Simulation summary

KHS (R3m); PBEsol; conventional cell volume (hexagonal axes, Z = 3) 201.0 Å³
tetragonal Ru2Si3 (P-4c2); PBEsol; cell volume 272.5 Å³; number of formula units Z 4
SnPd2Ag (F-43m); PBE; volume of the unit cell (Z = 4) 277.0 Å³; volume per atom 17.31 Å³
La2Lu3Pd2Ag2 (Cmmm); r2SCAN; unit cell volume (Z = 2) 455.0 Å³; volume per atom 25.28 Å³
C8H4F2O2 (C2/c); r2SCAN+D3(BJ); unit cell volume (Z = 4) 738.4 Å³
Ga3PAsSb (P3m1); HISS; volume of the conventional unit cell (12 atoms) 281.5 Å³
SnCoLa2 (R3m); vdW-DF; cell volume (hexagonal axes, Z = 3) 331.6 Å³
BaY3Pb2 (P4/nmm); PBE; cell volume V 410.0 Å³; number of formula units Z 2; volume per atom 34.17 Å³
RuCr6 (R-3); r2SCAN; cell volume (hexagonal axes) 276.2 Å³; number of formula units Z 3; volume per atom 13.15 Å³
BeZn3S3Se (Cm); PET-OMAD-S+D3(BJ) (machine-learned potential); unit-cell volume 289.5 Å³; number of atoms in the cell 16; volume per atom 18.09 Å³
ZnNa2 (I4/mcm); PBEsol; unit-cell volume 309.4 Å³; number of formula units Z 4
NiSe3I2 (P-1); r2SCAN+rVV10; unit cell volume 350.4 Å³; number of formula units Z 2